Computed values

r2SCAN+rVV10 run on orthorhombic URhTlSe₃ (Cmcm) finished: states at the Fermi level = 0.35 per eV per atom
r2SCAN run on tetragonal CuMnSc₂C (P4/mmm) finished: states at the Fermi level = 0.40 per eV per atom
r2SCAN run on tetragonal Al₃La₅ (I4/mcm) finished: states at the Fermi level = 0.97 per eV per atom
r2SCAN run on monoclinic InAuSr₂ (P2₁/m) finished: states at the Fermi level = 0.67 per eV per atom
r2SCAN run on orthorhombic Pt₅CaAs₂ (Immm) finished: states at the Fermi level = 0.54 per eV per atom
r2SCAN run on orthorhombic SnAu₂Pd₂ (Imma) finished: states at the Fermi level = 0.42 per eV per atom
r2SCAN+U run on monoclinic NiCa₂AtO₆ (P2₁/c) finished: states at the Fermi level = 0.051 per eV per atom
r2SCAN run on orthorhombic Ga₆Fe₆Tb (Immm) finished: states at the Fermi level = 0.41 per eV per atom
r2SCAN run on trigonal IrRh₂Y₃ (P3̄m1) finished: states at the Fermi level = 0.42 per eV per atom
r2SCAN run on orthorhombic ZnBiSr₂O₅ (Cmc2₁) finished: states at the Fermi level = 0.20 per eV per atom
r2SCAN run on tetragonal Ir₁₂Hf₃Sc (P4/mmm) finished: states at the Fermi level = 0.84 per eV per atom
r2SCAN run on hexagonal Ag₇Mg₁₂La₂ (P6̄) finished: states at the Fermi level = 0.50 per eV per atom
r2SCAN+rVV10 run on tetragonal Bi₅ZnSr₂ (I4mm) finished: states at the Fermi level = 0.52 per eV per atom
r2SCAN run on monoclinic IrCoS₄ (P2₁/c) finished: states at the Fermi level = 0.10 per eV per atom
r2SCAN run on hexagonal AlAu₂Ba (P6₃/mmc) finished: states at the Fermi level = 0.40 per eV per atom
r2SCAN run on rhombohedral Cu₉Y₂Ca (R3̄m) finished: states at the Fermi level = 0.57 per eV per atom
r2SCAN+rVV10 run on orthorhombic BiSn (Imm2) finished: states at the Fermi level = 0.53 per eV per atom
r2SCAN run on orthorhombic Ta₃Ti₂B₆ (Cmmm) finished: states at the Fermi level = 0.18 per eV per atom
r2SCAN run on Ta2Nb6V (P-1) finished: states at the Fermi level = 1.26 per eV per atom
r2SCAN run on Y5RhPt2 (Pbam) finished: states at the Fermi level = 0.74 per eV per atom
r2SCAN run on monoclinic In₂Zn₂Ag (C2/c) finished: states at the Fermi level = 0.36 per eV per atom
r2SCAN run on MgPd2Cu2 (C2/m) finished: states at the Fermi level = 0.34 per eV per atom
r2SCAN run on tetragonal TiTe (I4₁md) finished: states at the Fermi level = 0.16 per eV per atom
r2SCAN run on tetragonal Sn₃RhBa (I4mm) finished: states at the Fermi level = 0.38 per eV per atom